Computed values

Task: estimate the RPBE result for Sm$_{2}$Rh$_{3}$Ge (0001) (R-3m, no. 166) (remark: on (0001), next to Rh and Sm).
Answer: dissociative adsorption barrier of gas-phase N$_{2}$ (RPBE) 0.75 eV, DFT-RPBE N$_{2}$ dissociation barrier relative to the adsorbed molecule 1.30 eV and N$_{2}$ dissociation TS energy (RPBE) 0.75 eV